Calculated properties

NdB4 [P4/mbm, #127] / B3LYP / cell volume (20 atoms) 218.2 Å³ / volume per atom 10.91 Å³